{"formula": "K2TeO3", "sg": "P321", "xc": "r2SCAN", "remark": "without LO-TO splitting", "highest zone-center phonon [cm-1]": 771}
{"formula": "MnCr3Hf2", "sg": "R-3m", "xc": "PBEsol", "remark": "without LO-TO splitting", "highest zone-center phonon [cm-1]": 362}